Simulation summary

When CrInS$_4$Zn (space group Imma) is calculated with DFT (r2SCAN), the root mean square displacement (RMSD) of Cr along the crystallographic a axis at 298 K is 0.076 Å, the square root of the b-axis mean-square displacement of Cr at 298 K is 0.079 Å, the rms displacement of Cr along c at 298 K is 0.076 Å, the root mean square displacement (RMSD) of S along the crystallographic a axis at 298 K is 0.082 Å, the square root of the b-axis mean-square displacement of S at 298 K is 0.085 Å and the rms displacement of S along c at 298 K is 0.083 Å. When NbAsSe5 (space group P21/m) is calculated with r2SCAN+rVV10, the ΔE$_f$ is -0.48 eV/atom. We ran B3LYP on PrRu₄P₁₂ (space group Im3̄, No. 204) and found that its average volume per atom is 16.0 A^3/atom. When CaO$_6$SnTe (space group P312) is calculated with DFT (r2SCAN), the average on-site IFC (Ca) is 104 N/m, the average on-site IFC (Sn) is 455 N/m, the average on-site IFC (Te) is 753 N/m and the average on-site IFC (O) is 236 N/m. We ran DFT (PBEsol) on Pt$_7$Ta (space group C2/m) and found that its electronic DOS in a window of about ±0.2 eV centered on the Fermi energy is 0.751 states/eV per atom. We ran DFT (r2SCAN) on Cu3InTe4 (space group P3m1) and found that its ΔE$_f$ is -0.13 eV/atom. When HfScZn$_2$ (space group Fm$\bar{3}$m) is calculated with hybrid DFT (HSE06), the lowest optical-branch frequency at the BZ center (negative for an imaginary mode) is 146.6 cm⁻¹. We ran DFT (r2SCAN) on C$_3$Ca$_3$I$_2$ (space group Cmcm) and found that its Bader volume averaged over Ca sites is 14.2 Å³, its Bader volume averaged over C sites is 18.4 Å³ and its Bader volume averaged over I sites is 40.6 Å³.